{"compound": "Na2BaCeCl8", "space_group": "No. 10", "method": "r2SCAN+rVV10", "unit cell volume [Å³]": 324.0, "number of atoms in the cell": 12}
{"compound": "MgHgTeSe", "space_group": "No. 8", "method": "HSE06", "cell volume [Å³]": 494.7, "number of formula units Z": 4, "volume per atom [Å³]": 30.92}
{"compound": "Mg2Ru5Sn3", "space_group": "No. 87", "method": "r²SCAN", "cell volume V (Z = 4) [Å³]": 628.8}
{"compound": "Hf3TiZn", "space_group": "No. 63", "method": "PET-MAD-S 1.6 (machine-learned potential)", "cell volume V (20 atoms) [Å³]": 393.5}
{"compound": "Ru5Si3", "space_group": "No. 55", "method": "LDA", "cell volume V (16 atoms) [Å³]": 201.5}
{"compound": "Hg3Te2Cl2", "space_group": "No. 199", "method": "PET-MAD-S 1.6 (machine-learned potential)", "unit cell volume (Z = 4) [Å³]": 838.7}
{"compound": "bcc Fe", "space_group": "Im-3m", "method": "GGA-PBEsol", "cell volume (2 atoms) [Å³]": 21.61}
{"compound": "lithium iron silicate (Li2FeSiO4)", "space_group": "No. 62", "method": "r2SCAN+U", "unit cell volume (32 atoms) [Å³]": 335.4, "volume per atom [Å³]": 10.48}
{"compound": "HgTe", "space_group": "F-43m", "method": "SCAN", "volume of the unit cell [Å³]": 273.0, "number of atoms in the cell": 8, "volume per atom [Å³]": 34.12}
{"compound": "Sn3SiGe8", "space_group": "No. 157", "method": "GFN1-xTB (tight binding)", "unit cell volume [Å³]": 311.3, "number of atoms in the cell": 12, "volume per atom [Å³]": 25.94}
{"compound": "Na2Li3RuO4", "space_group": "No. 5", "method": "GGA-PBEsol", "cell volume [Å³]": 232.4, "number of atoms in the cell": 20}
{"compound": "SrZrF6", "space_group": "P42/m", "method": "r²SCAN", "unit-cell volume (16 atoms) [Å³]": 242.7, "volume per atom [Å³]": 15.17}